| crystal | symmetry | method | C_abs/V of a small sphere in water (400–700 nm) [μm²/μm³] | C_abs/V of a small sphere in water (700–1350 nm) [μm²/μm³] |
|---|---|---|---|---|
| Sc6GaS4 | Cmcm | DFT (r2SCAN) | 30 | 7.8 |